{"formula": "O3 Pd2 Tl1", "sg": "R-3m, #166", "xc": "DFT (r2SCAN)", "crystal density [g/cm3]": 8.16, "crystal binding energy relative to isolated atoms [eV/atom]": 3.72}
{"formula": "Ag4 Al3", "sg": "Immm, #71", "case": "(100) surface plane, 4.6 Å thin film", "xc": "DFT (LDA)", "remark": "doubtful", "DOS within ~0.2 eV of EF [states/eV per atom]": 0.467}
{"formula": "C7H5BrO2", "sg": "C2/c, #15", "xc": "r²SCAN+rVV10", "average Bader volume per C atom [Å3]": 9.8, "average Bader volume per H atom [Å3]": 5.1, "average Bader volume per O atom [Å3]": 15.9, "average Bader volume per Br atom [Å3]": 34.3}
{"formula": "Co2 Hf1 Sc2", "sg": "C2/c, #15", "xc": "DFT (r2SCAN)", "Sc 3d PDOS at EF (states/eV/Sc atom)": 0.62, "Hf 5d PDOS at EF (states/eV/Hf atom)": 0.86, "Co 3d PDOS at EF (states/eV/Co atom)": 0.52}